Task: estimate the DFT-r2SCAN result for CaEuZr2O6 (Pmc21).
Answer: cell volume V (20 atoms) 266.0 Å³

Q: What does DFT-HSE06 give for ordered Sc2LiAl1.5Ga0.5 (Amm2)?
A: The cell volume V is 399.8 Å³ and the number of atoms in the cell is 20.

Task: estimate the SevenNet-l3i5+D3(BJ) (machine-learned potential) result for InSbSe2Te (R3m).
Answer: cell volume V (hexagonal axes) 404.7 Å³ and number of formula units Z 3

Task: estimate the DFT-r2SCAN result for LiZnP (P63mc).
Answer: cell volume V (Z = 2) 89.88 Å³

Task: estimate the r2SCAN+U result for MnInO3 (Cc).
Answer: cell volume V (Z = 4) 228.2 Å³

Task: estimate the DFT-r2SCAN result for As2O5 (C2/c).
Answer: cell volume V 318.6 Å³ and number of atoms in the cell 28

Q: What does DFT-r2SCAN give for U2Pd2Sn (P4/mbm)?
A: The cell volume V is 228.0 Å³ and the number of atoms in the cell is 10.

Task: estimate the rev-vdW-DF2 result for ordered WS1.5Se0.5 (P3m1).
Answer: cell volume V (6 atoms) 111.9 Å³

Task: estimate the r2SCAN+rVV10 result for KGe5P7 (Pmc2_1).
Answer: cell volume V 677.8 Å³, number of atoms in the cell 26 and volume per atom 26.07 Å³

Q: What does r2SCAN+D3(BJ) give for HfW2S8 (P-3m1)?
A: The cell volume V is 278.2 Å³ and the number of atoms in the cell is 11.

Task: estimate the DFT-r2SCAN result for Sr3Au9Ga2 (Immm).
Answer: cell volume V (Z = 2) 616.8 Å³ and volume per atom 22.03 Å³

Task: estimate the optB88-vdW result for B11 TiAu (P4/nmm).
Answer: cell volume V 68.24 Å³, number of atoms in the cell 4 and volume per atom 17.06 Å³